Computed values

Calculations on Ta₀.₉₄Al₀.₀₆O₂.₄₄ glass with r2SCAN+rVV10 (remark: a learned potential made the glass) yield a mean Born charge (Al) of 3.33 e, a mean Born charge (O) of -2.49 e and a mean Born charge (Ta) of 6.24 e. With HSE06, we obtain for tetragonal Mg₄S₂SeTe [#121] a calculated band gap of 3.1 eV. Calculations on tetragonal Co₃TlAl₂ [#123] with r2SCAN yield a lowest optical phonon at the zone centre (negative if imaginary) of 79.50 cm⁻¹. With r2SCAN+U, we obtain for rhombohedral Na₂CaMnF₆ [#146] a magnetisation of 0.42 T.